First-principles data

- Pd7Se2(001) [P21/c]/CuAlS2(110) [I-42d] interface: r2SCAN+rVV10 (remark: this method failed a lab check: work of separation) work of separation 1.27 J/m²
- SnO2(101) [P42/mnm]/TiS2(0001) [P-3m1] interface: r2SCAN+rVV10 work of separation 0.40 J/m², shortest distance across 2.92 Å, interface dipole 0.55 eV